Calculated properties

When the La 3d photoelectron line of LaCu2 (P6/mmm) (reference: fcc lanthanum, in space group 225) is calculated with r²SCAN, the initial state part of the shift is -0.09 eV.

When the Mn 2p photoelectron line of MnSeO4 (Cmcm) (reference: ferromagnetic MnP, in space group 62) is calculated with r²SCAN, the initial state part of the shift is -2.20 eV.

We ran r²SCAN on the La 3d core level of La3YO6 (Ia-3) (reference: fcc lanthanum, in space group 225) and found that its initial state part of the shift is -3.89 eV.

We ran r²SCAN on the O 1s photoelectron line of SrV3O7 (Pnma) (reference: IrO2, in space group 136) and found that its initial state part of the shift is -1.01 eV.

We ran r²SCAN on the Cu 2p photoelectron line of brannerite-type CuV2O6 (C2/m) (reference: copper, in space group 225) (remark: Divalent Cu's line probably comes out about 2 eV too low, so even the shift's sign may be wrong) and found that its initial state part of the shift is -0.69 eV.

We ran r²SCAN on the La 3d photoelectron line of LaMn2GeP (I4mm) (reference: fcc lanthanum, in space group 225) and found that its initial state part of the shift is -0.15 eV.